Computed values

Compound	Space group	Method	Result
Zn3S2Se	P3m1	PBE+D3	conventional cell volume (6 atoms) 123.9 Å³; volume per atom 20.65 Å³
Tb3GaO6	Cmc21	r²SCAN	cell volume (40 atoms) 537.2 Å³
Ba3Gd2O5Br2	I4/mmm	r2SCAN+rVV10	cell volume (Z = 2) 514.1 Å³
TlLuTe2	R-3m	r2SCAN+rVV10	unit cell volume (hexagonal axes) 395.5 Å³; number of atoms in the cell 12; volume per atom 32.96 Å³